Crystal; Space group; Theory; Result
ZrVP₃O₁₂; R3c; r²SCAN; "electron effective mass for density of states calculations 11 mₑ; effective density of states in the conduction band at 300 K 9.4e+20 per cm³; energy separation to the next conduction band 0.00 eV; mh* 5.7 mₑ; mh* (DOS) 14 mₑ; VB effective density of states at 300 K 1.3e+21 per cm³"
Na2OsF6; P-31m; r²SCAN; "electron effective mass for density of states calculations 30 mₑ; effective density of states in the conduction band at 300 K 4.2e+21 per cm³; E(next same-spin CB) − E(lowest CB) 0.00 eV; mh* (DOS) 27 mₑ; VB effective density of states at 300 K 3.4e+21 per cm³; splitting between the top valence band and the next same-spin band 0.60 eV"
C₁₄H₉Cl₂NO₅; P1̄; r2SCAN+rVV10; "electron effective mass for density of states calculations 14 mₑ; effective density of states in the conduction band at 300 K 1.3e+21 per cm³; energy separation to the next conduction band 0.00 eV; mh* 6.3 mₑ; mh* (DOS) 6.5 mₑ; VB effective density of states at 300 K 4.2e+20 per cm³"
ZnHfN2; R-3m; r²SCAN; "electron effective mass for density of states calculations 3.1 mₑ; effective density of states in the conduction band at 300 K 1.4e+20 per cm³; energy separation to the next conduction band 1.99 eV; mh* 0.62 mₑ; mh* (DOS) 1.0 mₑ; VB effective density of states at 300 K 2.5e+19 per cm³"
Li₃InP₂O₈; C2/m; r²SCAN; "electron effective mass for density of states calculations 0.62 mₑ; effective density of states in the conduction band at 300 K 1.2e+19 per cm³; energy separation to the next conduction band 3.38 eV; mh* 2.3 mₑ; mh* (DOS) 2.5 mₑ; VB effective density of states at 300 K 1e+20 per cm³"